{"formula": "Fe3Mn3Ni2Pt2", "sg": "P4mm", "case": "external pressure of 1.5 GPa", "xc": "PBEsol", "magnetic moment per atom [μ_B/atom]": 1.8}
{"formula": "Ca13Pt2", "sg": "P-1", "xc": "r2SCAN", "V/N [Å3/atom]": 39}